Calculated properties

At the DFT (PBEsol) level, the (101) surface of ScTiRu2 (P4/mmm) shows a surface energy of 2.6 J/m².
At the DFT (PBEsol) level, the (111) surface of Zr6Rh7Ga16 (Fm-3m) shows a surface energy of 1.7 J/m².
According to hybrid DFT (HSE06), the (10-11) surface plane of Y4Rh2Au (R-3m) (thickness t = 12.4 Å) (remark: doubtful: it includes the strain energy of another functional's geometry) has a surface energy of 1.2 J/m².
According to DFT (r2SCAN), the (0001) surface of Zr3InC2 (P63/mmc) has a surface energy of 1.7 J/m².
At the DFT (r2SCAN) level, the (201) surface plane of NaSr2Y2AsS4 (C2/m) shows a surface energy of 0.6 J/m².
According to r²SCAN+rVV10, the (11-22) surface plane of Mg3VS4 (P6_3/mmc) (remark: may be polar) has a surface energy of 1.3 J/m².
According to DFT (r2SCAN), the (10-11) surface of Nb5Si3 (P63/mcm) has a surface energy of 2.4 J/m².
According to DFT (PBEsol), the (11-20) surface plane of Ta4Mo3 (R3m) (thickness t = 4.5 Å) has a surface energy of 2.9 J/m².
At the DFT (r2SCAN) level, the (102) surface of Ba2Tc3O8 (Cmmm) shows a surface energy of 1.4 J/m².
According to r²SCAN+rVV10, the (100) surface plane of Cs2CdPb (Cmcm) has a surface energy of 0.2 J/m².
At the r²SCAN+rVV10 level, the (110) surface plane of zincblende GaAs (F-43m) shows a surface energy of 0.9 J/m². In the lab, it shows a surface energy of 0.87 J/m² ((110) face, fracture energy, fracture experiments).
At the DFT (r2SCAN) level, the (101) surface plane of SrLa3Zn2 (P4/mmm) (thickness t = 7.2 Å) shows a surface energy of 0.8 J/m².